DFT results

Y6SeO12 [R-3]
functional: DFT (r2SCAN)
formation enthalpy: -3.24 eV/atom

SrCoNiP2 [C2]
functional: SCAN+rVV10
remark: doubtful: it includes the strain energy of another functional's geometry
formation enthalpy: -0.85 eV/atom

AlNiF6 [No. 148]
functional: DFT (PBEsol)
remark: doubtful
formation enthalpy: -2.49 eV/atom

NiMoTiHf [No. 99]
functional: DFT (r2SCAN)
formation enthalpy: -0.24 eV/atom

Sn3AuPd4Sr2 [No. 115]
functional: DFT (r2SCAN)
formation enthalpy: -0.69 eV/atom

Hf2TaNb5 [I4/mmm]
functional: DFT (r2SCAN)
formation enthalpy: 0.06 eV/atom

Zn3Tm [No. 62]
functional: DFT (r2SCAN)
formation enthalpy: -0.41 eV/atom

ordered NiSn0.25Si0.75 [No. 35]
functional: hybrid DFT (HSE06)
formation enthalpy: -0.26 eV/atom

La2Ni3ZnSi4 [P-4m2]
functional: DFT (r2SCAN)
formation enthalpy: -0.74 eV/atom

ordered ZnSe0.5Te0.5 [No. 59]
functional: hybrid DFT (HSE06)
remark: doubtful: it includes the strain energy of another functional's geometry
formation enthalpy: -0.39 eV/atom

Fe12V2Ta3Y [No. 119]
functional: DFT (r2SCAN)
formation enthalpy: -0.01 eV/atom

Sr4Ba3O7 [No. 71]
functional: DFT (r2SCAN)
formation enthalpy: -2.85 eV/atom